Calculated properties

At the r2SCAN meta-GGA level, Nd2Ta2O7Cl2 (C2/m) shows a 44 component of the elastic stiffness tensor in Voigt notation of 58.9 GPa, a 55 component of the elastic stiffness tensor in Voigt notation of 44.3 GPa, a 66 component of the elastic stiffness tensor in Voigt notation of 70.5 GPa, a 15 component of the elastic stiffness tensor in Voigt notation of -22.9 GPa, a 25 component of the elastic stiffness tensor in Voigt notation of -1.2 GPa and a 35 component of the elastic stiffness tensor in Voigt notation of -19.9 GPa.